Calculations on a sheet of Ga3TeSeS with HISS (remark: doubtful) yield an EA of 3.40 eV. Calculations on 2H-PbI2 (P-3m1) with r2SCAN + SOC yield an intrinsic a-axis conductivity per unit relaxation time (σa/τ) at T = 900 K of 0.00017 ×10¹⁸ per Ω m s and an intrinsic σ/τ along c at 900 K of 4.2e-05 ×10¹⁸ per Ω m s. With PET-OMat-S (machine-learned potential), we obtain for Ti2Co2SiGe (P21/m) (SL with (m, n) = (2, 2)) a bulk modulus of 167 GPa. With r²SCAN, we obtain for the Mg7Zr(103) surface (I4/mmm) (terminated by a half-occupied layer of Mg, with Mg and Mg beneath) a local moment on the zirconium atoms nearest the surface of 0.80 μ_B.